Computed values

## PbBaSi<sub>2</sub>O<sub>6</sub> (Cmcm, #63), hole transport
r2SCAN with spin–orbit coupling results
maximum S²σ/τ at 300 K: 12 ×10¹⁰ W/(m K² s)
maximum S²σ/τ at 600 K: 24 ×10¹⁰ W/(m K² s)
maximum S²σ/τ at 900 K: 29 ×10¹⁰ W/(m K² s)

## Zr<sub>3</sub>Lu<sub>4</sub>O<sub>12</sub> (P1, #1), conduction electrons
r2SCAN with spin–orbit coupling results
maximum S²σ/τ at 300 K: 7.9 ×10¹⁰ W/(m K² s)
maximum S²σ/τ at 600 K: 8.9 ×10¹⁰ W/(m K² s)
maximum S²σ/τ at 900 K: 9.6 ×10¹⁰ W/(m K² s)

## In<sub>2</sub>ZnSe<sub>3</sub>S (P1, #1), hole transport
r2SCAN with spin–orbit coupling results
maximum PF/τ at 300 K with a Seebeck coefficient of at least 100 μV/K in magnitude: 9.2 ×10¹⁰ W/(m K² s)

## ordered Cd<sub>0.2</sub>Zn<sub>0.8</sub>Te (P3m1, #156), conduction electrons
r2SCAN with spin–orbit coupling results
maximum S²σ/τ at 600 K: 12 ×10¹⁰ W/(m K² s)
maximum S²σ/τ at 900 K: 36 ×10¹⁰ W/(m K² s)